crystal  space group  method  remark  result
PdAu7  #225  EAM (force field)  -  unit-cell volume (Z = 4) 534.0 Å³
NiAlSb  P3m1  r2SCAN+rVV10  -  unit-cell volume 1302 Å³; number of atoms in the cell 72; volume per atom 18.09 Å³
Pb2CdS3  #139  HSE06  -  unit-cell volume (Z = 2) 300.1 Å³
PbPuCl6  #148  r2SCAN+rVV10  -  unit-cell volume (hexagonal axes) 707.3 Å³; number of atoms in the cell 24
Cs3CuBr2F3  #10  r²SCAN  -  unit-cell volume (Z = 1) 245.2 Å³
NiCu2  #139  EAM (force field)  -  unit-cell volume 69.21 Å³; number of formula units Z 2
NaTaO3  R3c  GGA-PBEsol  -  unit-cell volume (hexagonal axes, 30 atoms) 355.6 Å³
Sc3SiSe2  #71  r2SCAN+SOC  -  unit-cell volume (Z = 2) 246.0 Å³
Nb3C4  Pm-3m  r²SCAN  -  unit-cell volume 86.03 Å³; number of atoms in the cell 7
SrZn11  I41/amd  r²SCAN  -  unit-cell volume (Z = 4) 763.2 Å³
Cs2CaSnO4  #1  GGA-PBEsol  -  unit-cell volume (24 atoms) 414.8 Å³; volume per atom 17.28 Å³
YInGa2Al4O12  #146  SevenNet-0 (machine-learned potential)  -  unit-cell volume (hexagonal axes, Z = 3) 623.9 Å³; volume per atom 10.40 Å³
Ti3AuIn2  #123  MACE-MPA-0 (machine-learned potential)  -  unit-cell volume 110.7 Å³; number of formula units Z 1
K3Mg2CdF9  P-3m1  r²SCAN  -  unit-cell volume 207.5 Å³; number of atoms in the cell 15
C52H32N6  P-1  r2SCAN+D3(BJ)  doubtful: the cell isn't fully relaxed  unit-cell volume (Z = 1) 907.4 Å³
Ga3Po2Br5  #1  r2SCAN+rVV10  -  unit-cell volume (10 atoms) 333.0 Å³
barium tetragermanate-type BaSi4O9  #150  r²SCAN  -  unit-cell volume 493.1 Å³; number of formula units Z 3
CaSnO3  #62  r2SCANh  -  unit-cell volume (Z = 4) 245.2 Å³; volume per atom 12.26 Å³
In2GaTlTe6  #187  MACE-MPA-0 (machine-learned potential)  -  unit-cell volume (Z = 1) 354.6 Å³
RuPtAl2  #47  MACE-MPA-0 (machine-learned potential)  -  unit-cell volume (Z = 1) 55.73 Å³; volume per atom 13.93 Å³
SrLaGa4  Immm  r²SCAN  -  unit-cell volume (12 atoms) 296.2 Å³; volume per atom 24.68 Å³
NbNiSn  #216  r²SCAN  -  unit-cell volume 213.1 Å³; number of formula units Z 4
ZnSiP2  #33  r²SCAN  -  unit-cell volume (Z = 4) 303.2 Å³
Ba2Pt3Cu  R-3m  GGA-PBEsol  -  unit-cell volume (hexagonal axes) 362.3 Å³; number of atoms in the cell 18; volume per atom 20.13 Å³